[r²SCAN] PdPt3In4 (#229): cell volume V (16 atoms) = 281.9 Å³, volume per atom = 17.62 Å³
[PBEsol] ordered Cs0.5K0.5F (#123): cell volume V (4 atoms) = 92.17 Å³
[r2SCAN+rVV10] Fr2SnTe2Se (#12): cell volume V (Z = 4) = 1100 Å³, volume per atom = 45.83 Å³
[SevenNet-0 (machine-learned potential)] bcc elemental rubidium (remark: doubtful: the result may have an error that comes from the set-up or the analysis): cell volume V (2 atoms) = 204.9 Å³
[r2SCAN+rVV10] RbCdInBr6 (#149): cell volume V = 318.7 Å³, number of formula units Z = 1
[HSE06+D3] ZrN2O6F2 (#164): cell volume V (11 atoms) = 132.9 Å³
[PET-OMat-S (machine-learned potential)] NaDySe2 (#166): cell volume V (hexagonal axes, Z = 3) = 312.3 Å³
[PBEsol] Ru2Al3 (#164): cell volume V (5 atoms) = 76.20 Å³, volume per atom = 15.24 Å³
[r²SCAN] Rh2As (Fm-3m): cell volume V (12 atoms) = 184.3 Å³
[MS0] Ag2SiS3 (#9): cell volume V = 510.3 Å³, number of formula units Z = 4
[LDA] dithallium oxide (#166): cell volume V (hexagonal axes, Z = 6) = 385.4 Å³, volume per atom = 21.41 Å³
[r²SCAN] RbCaVO4 (P21/m): cell volume V (14 atoms) = 244.9 Å³, volume per atom = 17.49 Å³
[N12] In5As2PSO2 (#25): cell volume V = 280.8 Å³, number of atoms in the cell = 11, volume per atom = 25.53 Å³
[r2SCAN+rVV10] CaCo2SiP (I4mm): cell volume V = 140.3 Å³, number of atoms in the cell = 10
[PBEsol] Pb2STe (R-3m): cell volume V (hexagonal axes, 24 atoms) = 703.6 Å³, volume per atom = 29.32 Å³
[PBEsol] Sr2RuSnO6 (Fm-3m): cell volume V (40 atoms) = 509.8 Å³, volume per atom = 12.75 Å³
[r²SCAN] TaPt3 (#221): cell volume V = 62.60 Å³, number of atoms in the cell = 4
[PBEsol] RbAcTe2 (P63/mmc): cell volume V (8 atoms) = 336.5 Å³, volume per atom = 42.06 Å³
[BEEF-vdW] TiMo3Si2C6 (P3m1): cell volume V = 145.6 Å³, number of formula units Z = 1
[r2SCAN+rVV10] Zr2Se (#194): cell volume V = 130.4 Å³, number of atoms in the cell = 6, volume per atom = 21.73 Å³
[PBE+D3(BJ)] Au2CuClBr2 (#156): cell volume V (6 atoms) = 123.9 Å³
[MACE-MPA-0 (machine-learned potential)] LiSe (#194): cell volume V = 158.6 Å³, number of atoms in the cell = 8
[r²SCAN] Ca2CdNpO6 (R3): cell volume V (hexagonal axes, 30 atoms) = 427.5 Å³
[r²SCAN] ScFe3Si2 (Pmmn): cell volume V (Z = 6) = 486.4 Å³
[HSE06] ZnAlNO (#29): cell volume V = 176.8 Å³, number of atoms in the cell = 16, volume per atom = 11.05 Å³
[PET-OMAD-S+D3(BJ) (machine-learned potential)] RbBaSrTlI6 (#146) (remark: doubtful: it relaxed to a cell whose proportions differ from the given one's by over 8%): cell volume V (hexagonal axes, 30 atoms) = 1365 Å³, volume per atom = 45.49 Å³
[PBEsol] In2Ga3As5 (#5): cell volume V = 498.1 Å³, number of formula units Z = 2
[r2SCAN+rVV10] AgZn2GaTe4 (#8): cell volume V (16 atoms) = 466.9 Å³, volume per atom = 29.18 Å³
[r²SCAN] Ba4As2S (Fd-3m): cell volume V = 2478 Å³, number of formula units Z = 8, volume per atom = 44.25 Å³
[r2SCANh] SrZn2N2 (P-3m1): cell volume V (5 atoms) = 66.75 Å³
[B3PW91] Rb2ZrClI5 (#107): cell volume V (18 atoms) = 814.7 Å³
[MACE-MPA-0 (machine-learned potential)] Fe2PtNi (I4/mmm): cell volume V = 102.4 Å³, number of formula units Z = 2